Simulation summary

- chalcopyrite ZnGeAs2 in I-42d: r2SCAN+rVV10 ρ<sub>calc</sub> 5.37 g/cc, energy relative to competing phases -65 meV atom⁻¹, cohesive energy of the solid 3.18 eV/atom [observed: density 5.32 g/cm³ (chalcopyrite)]
- monoclinic Sc<sub>2</sub>PrBaTlSe<sub>2</sub>S<sub>4</sub> in Cc, no. 9, (11-1) slab: DFT (r2SCAN) E<sub>surf</sub> 0.48 J/m²
- Rb2LiBrF6 in #59: DFT (r2SCAN) ΔE<sub>hull</sub> 56 meV atom⁻¹, cohesive energy of the solid 3.16 eV/atom, ρ<sub>calc</sub> 3.74 g/cc
- orthorhombic lithium iron(III) oxide (LiFeO<sub>2</sub>) in Pna2<sub>1</sub>, no. 33: r2SCAN+U electron occupation of the 3d subshell per iron atom 5.7, DOS-weighted average of E − E<sub>VBM</sub> over occupied Fe 3d states -4.66 eV, electron occupation of the 2p subshell per oxygen atom 5.2, DOS-weighted average of E − E<sub>VBM</sub> over occupied O 2p states -2.13 eV